First-principles data

[r2SCAN meta-GGA] K₃PdF₆ [P2₁/c]: effective density of states for holes at T = 300 K = 1e+21 cm⁻³, ΔE to next VB (same spin) = 0.00 eV, separation of the valence-band edges of the two spin channels = 1.21 eV
[r2SCAN+U] CaV₂(P₂O₇)₂ [P1̄]: effective density of states for holes at T = 300 K = 4e+20 cm⁻³, ΔE to next VB (same spin) = 0.06 eV, separation of the valence-band edges of the two spin channels = 1.96 eV
[r2SCAN meta-GGA] Cs₃KTc₂O₈ [C2/m]: effective density of states for holes at T = 300 K = 3.4e+20 cm⁻³, ΔE to next VB (same spin) = 0.02 eV
[r2SCAN meta-GGA] NpPuO₅ [C2/c]: effective density of states for holes at T = 300 K = 9.7e+19 cm⁻³, ΔE to next VB (same spin) = 0.04 eV, separation of the valence-band edges of the two spin channels = 1.49 eV
[r2SCAN+U] NbVO4 [I41md]: effective density of states for holes at T = 300 K = 6.9e+20 cm⁻³, ΔE to next VB (same spin) = 0.00 eV, separation of the valence-band edges of the two spin channels = 1.47 eV
[r2SCAN+rVV10] C14H24Cl12MnN8Nb6 [Fm-3m]: effective density of states for holes at T = 300 K = 2.9e+20 cm⁻³, ΔE to next VB (same spin) = 0.00 eV, separation of the valence-band edges of the two spin channels = 0.34 eV
[r2SCAN+U] Zn2Cr3O8 [P63mc]: effective density of states for holes at T = 300 K = 7.1e+20 cm⁻³, ΔE to next VB (same spin) = 0.00 eV, separation of the valence-band edges of the two spin channels = 0.60 eV
[r2SCAN+U] Li8CoO6 [P63cm]: effective density of states for holes at T = 300 K = 5e+20 cm⁻³, ΔE to next VB (same spin) = 0.00 eV, separation of the valence-band edges of the two spin channels = 0.01 eV
[r2SCAN+U+rVV10] LiAgMnI4 [I-4]: effective density of states for holes at T = 300 K = 6.5e+19 cm⁻³, ΔE to next VB (same spin) = 0.00 eV, separation of the valence-band edges of the two spin channels = 0.41 eV
[r2SCAN+rVV10] CeGdH2Br4 [P-6m2]: effective density of states for holes at T = 300 K = 8.4e+20 cm⁻³, ΔE to next VB (same spin) = 2.14 eV, separation of the valence-band edges of the two spin channels = 1.82 eV
[r2SCAN+rVV10] Cs₄(O₂)F₃ [C2/c]: effective density of states for holes at T = 300 K = 9.9e+20 cm⁻³, ΔE to next VB (same spin) = 0.00 eV, separation of the valence-band edges of the two spin channels = 0.45 eV
[r2SCAN+rVV10] In₂GaNpBr₆ [R3]: effective density of states for holes at T = 300 K = 6.5e+20 cm⁻³, ΔE to next VB (same spin) = 0.08 eV, separation of the valence-band edges of the two spin channels = 0.79 eV
[r2SCAN+U] NH4VP2O7 [P21/c]: effective density of states for holes at T = 300 K = 1.3e+21 cm⁻³, ΔE to next VB (same spin) = 0.00 eV, separation of the valence-band edges of the two spin channels = 1.70 eV
[r2SCAN+U] Ba4CoTi2O10 [Cmce]: effective density of states for holes at T = 300 K = 4.5e+20 cm⁻³, ΔE to next VB (same spin) = 0.00 eV, separation of the valence-band edges of the two spin channels = 0.13 eV
[r2SCAN meta-GGA] CaLa2NpN4 [Fmm2]: effective density of states for holes at T = 300 K = 2e+20 cm⁻³, ΔE to next VB (same spin) = 0.01 eV, separation of the valence-band edges of the two spin channels = 0.96 eV
[r2SCAN+U+rVV10] C₄H₁₀CoKN₂O₇ [P2/c]: effective density of states for holes at T = 300 K = 3.2e+20 cm⁻³, splitting of the top two valence bands = 0.00 eV
[r2SCAN+U] Ac₂CoPuO₈ [P1̄]: effective density of states for holes at T = 300 K = 2.1e+20 cm⁻³, ΔE to next VB (same spin) = 0.51 eV, separation of the valence-band edges of the two spin channels = 0.39 eV
[r2SCAN meta-GGA] CrSbTe [P2₁3]: effective density of states for holes at T = 300 K = 7.7e+19 cm⁻³, ΔE to next VB (same spin) = 0.20 eV, separation of the valence-band edges of the two spin channels = 0.03 eV
[r2SCAN+rVV10] CaIrF6 [C2/m]: effective density of states for holes at T = 300 K = 2.4e+21 cm⁻³, ΔE to next VB (same spin) = 0.17 eV
[r2SCAN meta-GGA] YbCd₄O(BO₃)₃ [Cm]: effective density of states for holes at T = 300 K = 5.6e+20 cm⁻³, ΔE to next VB (same spin) = 0.00 eV, separation of the valence-band edges of the two spin channels = 0.01 eV
[r2SCAN+U+rVV10] FeSeCl₇ [P1]: effective density of states for holes at T = 300 K = 4.9e+20 cm⁻³, ΔE to next VB (same spin) = 0.00 eV, separation of the valence-band edges of the two spin channels = 0.01 eV
[r2SCAN meta-GGA] NaTlIrF₆ [P3̄1c]: effective density of states for holes at T = 300 K = 1.5e+20 cm⁻³, ΔE to next VB (same spin) = 0.02 eV, separation of the valence-band edges of the two spin channels = 0.25 eV
[r2SCAN+U] Fe₄Nb₂O₉ [Cc]: effective density of states for holes at T = 300 K = 1.1e+21 cm⁻³, ΔE to next VB (same spin) = 0.00 eV, separation of the valence-band edges of the two spin channels = 0.02 eV
[r2SCAN+U] Cr₃Ti₃Nb₂O₁₆ [P1]: effective density of states for holes at T = 300 K = 1.9e+20 cm⁻³, ΔE to next VB (same spin) = 0.02 eV, separation of the valence-band edges of the two spin channels = 1.22 eV
[r2SCAN+U] Li₂MnP₂O₇ [P2₁/c]: effective density of states for holes at T = 300 K = 3.1e+20 cm⁻³, ΔE to next VB (same spin) = 0.00 eV, separation of the valence-band edges of the two spin channels = 1.49 eV
[r2SCAN+U] Fe10OF19 [Amm2]: effective density of states for holes at T = 300 K = 5.6e+20 cm⁻³, ΔE to next VB (same spin) = 0.12 eV, separation of the valence-band edges of the two spin channels = 0.11 eV
[r2SCAN+rVV10] CeCdBr6 [C2/m]: effective density of states for holes at T = 300 K = 2.1e+20 cm⁻³, splitting of the top two valence bands = 0.04 eV
[r2SCAN+rVV10] Rb₂Pu₂HfSe₆ [C2/m]: effective density of states for holes at T = 300 K = 1.9e+19 cm⁻³, ΔE to next VB (same spin) = 0.15 eV, separation of the valence-band edges of the two spin channels = 1.26 eV
[r2SCAN meta-GGA] SmGdV2O8 [I-4m2]: effective density of states for holes at T = 300 K = 4.3e+20 cm⁻³, ΔE to next VB (same spin) = 0.00 eV, separation of the valence-band edges of the two spin channels = 0.01 eV
[r2SCAN meta-GGA] InCr₅Se₈ [Cm]: effective density of states for holes at T = 300 K = 7e+19 cm⁻³, ΔE to next VB (same spin) = 0.08 eV, separation of the valence-band edges of the two spin channels = 0.28 eV
[r2SCAN meta-GGA] Na₃AmF₈ [I4/mmm]: effective density of states for holes at T = 300 K = 4.4e+20 cm⁻³, ΔE to next VB (same spin) = 0.58 eV, separation of the valence-band edges of the two spin channels = 0.68 eV
[r2SCAN+rVV10] Rb₂NaCmBr₆ [Fm3̄m]: effective density of states for holes at T = 300 K = 2.6e+20 cm⁻³, ΔE to next VB (same spin) = 0.00 eV, separation of the valence-band edges of the two spin channels = 0.16 eV